DFT results

crystal & space group & functional & result \\
\hline
ordered W₁.₅Mo₁.₅Pt & P4̄m2, tetragonal & DFT (LDA) & volume of the unit cell 120.1 Å³; number of atoms in the cell 8; volume per atom 15.01 Å³ \\
TiFeCoGa & F4̄3m, cubic & vdW-DF3-opt2 & conventional cell volume (16 atoms) 190.6 Å³ \\
ordered Sn₀.₁₂₅Si₀.₃₇₅Ge₀.₅ & P4̄3m, cubic & DFT-PBEsol & volume of the conventional unit cell 184.2 Å³; number of atoms in the cell 8; volume per atom 23.02 Å³ \\
HfZr2C & P-31m & DFT (r2SCAN) & unit cell volume (28 atoms) 517.2 Å³ \\
Cs2AgPCl6 & Fm-3m & DFT-PBEsol & volume of the conventional unit cell (40 atoms) 1046 Å³; volume per atom 26.15 Å³ \\
Ag₄CuCl₅ & R3m, rhombohedral & r²SCAN+rVV10 & unit cell volume (hexagonal axes) 704.1 Å³; number of formula units Z 3 \\
YAsO₃ & R3m, rhombohedral & TM & conventional cell volume (hexagonal axes, Z = 3) 257.7 Å³ \\
YInN2 & R-3m & DFT-PBE & unit-cell volume (hexagonal axes, 12 atoms) 166.3 Å³; volume per atom 13.86 Å³ \\